{"compound": "CoNiZn2", "space_group": "Fm-3m", "system": "(110) surface, 8.0 Å film", "method": "PBEsol+DMFT", "Sommerfeld parameter γ [mJ/(mol K²)]": 34.188}
{"compound": "Nb2CuCS2", "space_group": "P3m1", "method": "PBEsol+DMFT", "Sommerfeld parameter γ [mJ/(mol K²)]": 3.984}
{"compound": "BaCrNiAs2", "space_group": "I-4m2", "method": "PBEsol+DMFT", "Sommerfeld parameter γ [mJ/(mol K²)]": 30.885}
{"compound": "Y2Ni4AlSi3", "space_group": "P-4m2", "system": "(001) biaxial strain, ε = -0.8%", "method": "PBEsol+DMFT", "Sommerfeld parameter γ [mJ/(mol K²)]": 15.21}